Calculated properties

Formula; Space group; System; Method; Remark; Magnetization M [Bohr magnetons per atom]
trigonal TiCrSb2(11-20); #164; thickness t = 6.1 Å; PBEsol; -; 0.76
beta-InSe; #194; -; vdW-DF3-opt2; -; 0.00
rhombohedral K2Ni(OH)6; #148; -; PBE; -; 0.00
orthorhombic KNaOs2O6; #74; -; r2SCAN; -; 0.00
tetragonal SrIrIn5; #123; -; r2SCAN; -; 0.00
Li2ZnO2; P-4m2; -; r2SCAN+D4; -; 0.00
orthorhombic La2Pt; #62; -; PBEsol; -; 0.00
PdSeS; Cc; -; r2SCAN+rVV10; -; 0.00
monoclinic SnGeOF2; #12; -; r2SCAN+rVV10; -; 0.00
orthorhombic KY2CuS4; #63; -; PBE; -; 0.00
monoclinic Rb2Mo2O7; #15; -; r2SCAN; -; 0.00
rhombohedral ErOCl; #166; -; r2SCAN+rVV10; 4f moments left out; 0.00
LiPdSn4; I4/mcm; -; r2SCAN; -; 0.00
rhombohedral NaAgSc2S4; #166; -; r2SCAN; -; 0.00
monoclinic Bi2ReO6F; #9; -; r2SCAN+rVV10; -; 0.00
pyrargyrite Ag3SbS3; R3c; -; r2SCAN+rVV10; -; 0.00
tetragonal La3Zr2SbSe2; #123; -; PBE; -; 0.00
monoclinic Li3Ni2MoO6; #12; -; r2SCAN+U; -; 0.00
rhombohedral VTcBr6; #148; -; r2SCAN+U+rVV10; -; 0.00
tetragonal CsReCl4; #140; -; r2SCAN+rVV10; -; 0.00
ZnBe2N2; P63mc; -; r2SCANh; -; 0.00
tetragonal YbCrSb; #129; -; r2SCAN+rVV10; -; 0.00
rhombohedral Fe2(NH3)2N3H3; #155; -; r2SCAN; -; 0.00
rhombohedral Ca2Ir3Si; #166; -; r2SCAN; -; 0.00
C15 LaMg2; #227; -; r2SCAN; -; 0.00
monoclinic Be2MnF6; #5; -; PBE; -; 0.00
tetragonal BaFeSi4O10; #130; -; r2SCAN+U; the magnetic order is undecided; 0.25
orthorhombic KBaNbO4; #36; -; r2SCAN; -; 0.00
Pd3Si; I4/mcm; -; r2SCAN; -; 0.00
AgTaO3; Pm-3m; -; r2SCAN+rVV10; -; 0.00
tetragonal UAu2Al2; #129; -; r2SCAN; -; 0.00
tetragonal YThP2; #123; -; PBEsol; -; 0.00